[r2SCAN] KNaS (space group Pnma): rms displacement at 298 K (S, a) = 0.117 Å, rms displacement at 298 K (S, b) = 0.112 Å, rms displacement at 298 K (S, c) = 0.122 Å
[r2SCAN] Ta-Pt compound TaPt3 (space group Pmmn): rms displacement at 298 K (Ta, a) = 0.060 Å, rms displacement at 298 K (Ta, b) = 0.058 Å, rms displacement at 298 K (Ta, c) = 0.059 Å, rms displacement at 298 K (Pt, a) = 0.066 Å, rms displacement at 298 K (Pt, b) = 0.060 Å, rms displacement at 298 K (Pt, c) = 0.061 Å
[r2SCAN+U] Mn2ZrSnO6 (space group R3): rms displacement at 298 K (Mn, c) = 0.090 Å, rms displacement at 298 K (Mn, perpendicular to c) = 0.075 Å, rms displacement at 298 K (Zr, c) = 0.061 Å, rms displacement at 298 K (Zr, perpendicular to c) = 0.060 Å, rms displacement at 298 K (Sn, c) = 0.058 Å, rms displacement at 298 K (Sn, perpendicular to c) = 0.055 Å
[r2SCAN] InN4PZn2 (space group Pmn2_1): rms displacement at 298 K (Zn, a) = 0.073 Å, rms displacement at 298 K (Zn, b) = 0.069 Å, rms displacement at 298 K (Zn, c) = 0.071 Å, rms displacement at 298 K (In, a) = 0.063 Å, rms displacement at 298 K (In, b) = 0.068 Å, rms displacement at 298 K (In, c) = 0.067 Å
[r2SCAN] O3SbSm3 (space group C2/m): rms displacement at 298 K (Sm, a) = 0.079 Å, rms displacement at 298 K (Sm, b) = 0.072 Å, rms displacement at 298 K (Sm, c) = 0.081 Å, rms displacement at 298 K (Sb, a) = 0.084 Å, rms displacement at 298 K (Sb, b) = 0.084 Å, rms displacement at 298 K (Sb, c) = 0.085 Å
[r2SCAN] Li4OsH6 (space group R-3c): rms displacement at 298 K (Li, c) = 0.160 Å, rms displacement at 298 K (Li, perpendicular to c) = 0.159 Å, rms displacement at 298 K (Os, c) = 0.094 Å, rms displacement at 298 K (Os, perpendicular to c) = 0.092 Å, rms displacement at 298 K (H, c) = 0.176 Å, rms displacement at 298 K (H, perpendicular to c) = 0.178 Å
[r2SCAN] Al4C2SeS (space group I-4): rms displacement at 298 K (Al, c) = 0.074 Å, rms displacement at 298 K (Al, perpendicular to c) = 0.073 Å, rms displacement at 298 K (C, c) = 0.070 Å, rms displacement at 298 K (C, perpendicular to c) = 0.071 Å, rms displacement at 298 K (Se, c) = 0.074 Å, rms displacement at 298 K (Se, perpendicular to c) = 0.068 Å
[r2SCAN] GeO8Zr3 (space group I-42m): rms displacement at 298 K (Zr, c) = 0.063 Å, rms displacement at 298 K (Zr, perpendicular to c) = 0.061 Å, rms displacement at 298 K (Ge, c) = 0.062 Å, rms displacement at 298 K (Ge, perpendicular to c) = 0.057 Å, rms displacement at 298 K (O, c) = 0.075 Å, rms displacement at 298 K (O, perpendicular to c) = 0.078 Å
[r2SCAN] Ca2O6RuSb (space group P2_1/c): rms displacement at 298 K (Ca, a) = 0.080 Å, rms displacement at 298 K (Ca, b) = 0.075 Å, rms displacement at 298 K (Ca, c) = 0.084 Å, rms displacement at 298 K (Ru, a) = 0.055 Å, rms displacement at 298 K (Ru, b) = 0.052 Å, rms displacement at 298 K (Ru, c) = 0.054 Å
[r2SCAN] Cu2InAlS4 (space group I-42m): rms displacement at 298 K (Cu, c) = 0.129 Å, rms displacement at 298 K (Cu, perpendicular to c) = 0.125 Å, rms displacement at 298 K (In, c) = 0.104 Å, rms displacement at 298 K (In, perpendicular to c) = 0.097 Å, rms displacement at 298 K (Al, c) = 0.091 Å, rms displacement at 298 K (Al, perpendicular to c) = 0.090 Å
[r2SCAN+rVV10] H2O14PdS4 (space group P2_1/c): rms displacement at 298 K (Pd, a) = 0.113 Å, rms displacement at 298 K (Pd, b) = 0.104 Å, rms displacement at 298 K (Pd, c) = 0.108 Å, rms displacement at 298 K (H, a) = 0.148 Å, rms displacement at 298 K (H, b) = 0.184 Å, rms displacement at 298 K (H, c) = 0.205 Å
[r2SCAN+U] lithium cobalt phosphate (space group C2/c): rms displacement at 298 K (Li, a) = 0.157 Å, rms displacement at 298 K (Li, b) = 0.107 Å, rms displacement at 298 K (Li, c) = 0.100 Å, rms displacement at 298 K (Co, a) = 0.082 Å, rms displacement at 298 K (Co, b) = 0.069 Å, rms displacement at 298 K (Co, c) = 0.068 Å
[r2SCAN+U] Mo2NaO12P3 (space group C2): rms displacement at 298 K (P, a) = 0.067 Å, rms displacement at 298 K (P, b) = 0.067 Å, rms displacement at 298 K (P, c) = 0.071 Å, rms displacement at 298 K (O, a) = 0.110 Å, rms displacement at 298 K (O, b) = 0.110 Å, rms displacement at 298 K (O, c) = 0.106 Å
[r2SCAN+rVV10] Ba4S2SeTe (space group P2/m): rms displacement at 298 K (Se, a) = 0.111 Å, rms displacement at 298 K (Se, b) = 0.108 Å, rms displacement at 298 K (Se, c) = 0.110 Å, rms displacement at 298 K (S, a) = 0.110 Å, rms displacement at 298 K (S, b) = 0.107 Å, rms displacement at 298 K (S, c) = 0.110 Å
[r2SCAN] cadmium(II) sulfate (space group Cmcm): rms displacement at 298 K (O, a) = 0.122 Å, rms displacement at 298 K (O, b) = 0.127 Å, rms displacement at 298 K (O, c) = 0.115 Å
[r2SCAN+U] Cr3CuO16P4 (space group Pm): rms displacement at 298 K (Cu, a) = 0.071 Å, rms displacement at 298 K (Cu, b) = 0.071 Å, rms displacement at 298 K (Cu, c) = 0.068 Å, rms displacement at 298 K (Cr, a) = 0.061 Å, rms displacement at 298 K (Cr, b) = 0.060 Å, rms displacement at 298 K (Cr, c) = 0.061 Å
[r2SCAN] Sr-Mg-Sn compound SrMgSn (space group Pnma): rms displacement at 298 K (Sr, a) = 0.104 Å, rms displacement at 298 K (Sr, b) = 0.106 Å, rms displacement at 298 K (Sr, c) = 0.112 Å, rms displacement at 298 K (Mg, a) = 0.120 Å, rms displacement at 298 K (Mg, b) = 0.107 Å, rms displacement at 298 K (Mg, c) = 0.110 Å
[r2SCAN+U] barium tungsten oxide (BaW2O6) (space group C2/m): rms displacement at 298 K (Ba, a) = 0.122 Å, rms displacement at 298 K (Ba, b) = 0.109 Å, rms displacement at 298 K (Ba, c) = 0.085 Å, rms displacement at 298 K (W, a) = 0.077 Å, rms displacement at 298 K (W, b) = 0.075 Å, rms displacement at 298 K (W, c) = 0.096 Å
[r2SCAN+U] nickel manganese platinum oxide (Ni2MnPtO8) (space group P2/m): rms displacement at 298 K (Pt, a) = 0.058 Å, rms displacement at 298 K (Pt, b) = 0.047 Å, rms displacement at 298 K (Pt, c) = 0.058 Å, rms displacement at 298 K (O, a) = 0.085 Å, rms displacement at 298 K (O, b) = 0.065 Å, rms displacement at 298 K (O, c) = 0.082 Å
[r2SCAN+rVV10] C2H2N8O3Pb (space group C2/c): rms displacement at 298 K (O, a) = 0.145 Å, rms displacement at 298 K (O, b) = 0.139 Å, rms displacement at 298 K (O, c) = 0.128 Å, rms displacement at 298 K (N, a) = 0.103 Å, rms displacement at 298 K (N, b) = 0.147 Å, rms displacement at 298 K (N, c) = 0.095 Å
[r2SCAN] cadmium pyroborate (space group P-1): rms displacement at 298 K (O, a) = 0.120 Å, rms displacement at 298 K (O, b) = 0.103 Å, rms displacement at 298 K (O, c) = 0.100 Å
[r2SCAN] strontium bismuth vanadium oxide (Sr2BiVO6) (space group Cmc2_1): rms displacement at 298 K (V, a) = 0.092 Å, rms displacement at 298 K (V, b) = 0.091 Å, rms displacement at 298 K (V, c) = 0.082 Å, rms displacement at 298 K (O, a) = 0.116 Å, rms displacement at 298 K (O, b) = 0.121 Å, rms displacement at 298 K (O, c) = 0.106 Å
[r2SCAN] AlC2Zr3 MAX phase: rms displacement at 298 K (Zr, c) = 0.056 Å, rms displacement at 298 K (Zr, perpendicular to c) = 0.052 Å, rms displacement at 298 K (Al, c) = 0.065 Å, rms displacement at 298 K (Al, perpendicular to c) = 0.166 Å, rms displacement at 298 K (C, c) = 0.067 Å, rms displacement at 298 K (C, perpendicular to c) = 0.061 Å
[r2SCAN] sodium barium niobium oxide (NaBa3NbO6) (space group R-3c): rms displacement at 298 K (Na, c) = 0.087 Å, rms displacement at 298 K (Na, perpendicular to c) = 0.118 Å, rms displacement at 298 K (Ba, c) = 0.085 Å, rms displacement at 298 K (Ba, perpendicular to c) = 0.086 Å, rms displacement at 298 K (Nb, c) = 0.068 Å, rms displacement at 298 K (Nb, perpendicular to c) = 0.067 Å
[r2SCAN] titanium iron arsenide (TiFeAs) (space group P-62m): rms displacement at 298 K (Ti, c) = 0.070 Å, rms displacement at 298 K (Ti, perpendicular to c) = 0.069 Å, rms displacement at 298 K (Fe, c) = 0.092 Å, rms displacement at 298 K (Fe, perpendicular to c) = 0.065 Å, rms displacement at 298 K (As, c) = 0.062 Å, rms displacement at 298 K (As, perpendicular to c) = 0.067 Å
[r2SCAN] BaF2O7Si2Y2 (space group P-1): rms displacement at 298 K (Si, a) = 0.063 Å, rms displacement at 298 K (Si, b) = 0.064 Å, rms displacement at 298 K (Si, c) = 0.064 Å, rms displacement at 298 K (O, a) = 0.083 Å, rms displacement at 298 K (O, b) = 0.086 Å, rms displacement at 298 K (O, c) = 0.080 Å
[r2SCAN+rVV10] Ba4S3Se (space group P2/m): rms displacement at 298 K (Ba, a) = 0.101 Å, rms displacement at 298 K (Ba, b) = 0.100 Å, rms displacement at 298 K (Ba, c) = 0.099 Å, rms displacement at 298 K (Se, a) = 0.110 Å, rms displacement at 298 K (Se, b) = 0.112 Å, rms displacement at 298 K (Se, c) = 0.094 Å
[r2SCAN+rVV10] B2Se7Tl2 (space group C2/c): rms displacement at 298 K (Tl, a) = 0.208 Å, rms displacement at 298 K (Tl, b) = 0.189 Å, rms displacement at 298 K (Tl, c) = 0.177 Å, rms displacement at 298 K (B, a) = 0.146 Å, rms displacement at 298 K (B, b) = 0.145 Å, rms displacement at 298 K (B, c) = 0.145 Å
[r2SCAN+rVV10] copper chromium sulfide (Cu2CrS4) (space group P-42m): rms displacement at 298 K (Cu, c) = 0.142 Å, rms displacement at 298 K (Cu, perpendicular to c) = 0.106 Å, rms displacement at 298 K (Cr, c) = 0.106 Å, rms displacement at 298 K (Cr, perpendicular to c) = 0.081 Å, rms displacement at 298 K (S, c) = 0.122 Å, rms displacement at 298 K (S, perpendicular to c) = 0.107 Å
[r2SCAN+rVV10] Ca2MgBiSb (space group Cmc21): rms displacement at 298 K (Ca, a) = 0.111 Å, rms displacement at 298 K (Ca, b) = 0.119 Å, rms displacement at 298 K (Ca, c) = 0.150 Å, rms displacement at 298 K (Mg, a) = 0.105 Å, rms displacement at 298 K (Mg, b) = 0.117 Å, rms displacement at 298 K (Mg, c) = 0.127 Å
[r2SCAN] xenotime thulium orthophosphate: rms displacement at 298 K (Tm, c) = 0.051 Å, rms displacement at 298 K (Tm, perpendicular to c) = 0.062 Å, rms displacement at 298 K (P, c) = 0.048 Å, rms displacement at 298 K (P, perpendicular to c) = 0.061 Å, rms displacement at 298 K (O, c) = 0.067 Å, rms displacement at 298 K (O, perpendicular to c) = 0.083 Å
[r2SCAN+rVV10] In4AsP3 (space group Amm2): rms displacement at 298 K (P, a) = 0.095 Å, rms displacement at 298 K (P, b) = 0.098 Å, rms displacement at 298 K (P, c) = 0.096 Å